{"formula": "PdPtS2", "sg": "I4122", "case": "temperature: 300", "xc": "Boltzmann equation in r2SCAN", "isotropic average of the lattice thermal conductivity at 300 K at the r2SCAN level [W/m·K]": 38.4, "r2SCAN BTE phonon thermal conductivity κph in the direction of poorest heat conduction at 300 K [W/m·K]": 37.18, "κph anisotropy ratio (max/min, 300 K, r2SCAN-BTE)": 1.05, "r2SCAN BTE mode-averaged phonon linewidth normalized by frequency at 300 K [%]": 0.31, "fractional contribution of intermode tunnelling to κph at T = 300 K from the phonon Boltzmann equation in r2SCAN [%]": 0.45}
{"formula": "Cs2Pb2O3", "sg": "I213", "case": "temperature: 300", "xc": "Boltzmann equation in r2SCAN", "isotropic average of the lattice thermal conductivity at 300 K at the r2SCAN level [W/m·K]": 0.83, "r2SCAN BTE phonon thermal conductivity κph in the direction of poorest heat conduction at 300 K [W/m·K]": 0.83, "κph anisotropy ratio (max/min, 300 K, r2SCAN-BTE)": 1.00, "r2SCAN BTE mode-averaged phonon linewidth normalized by frequency at 300 K [%]": 6.37, "fractional contribution of intermode tunnelling to κph at T = 300 K from the phonon Boltzmann equation in r2SCAN [%]": 21.94}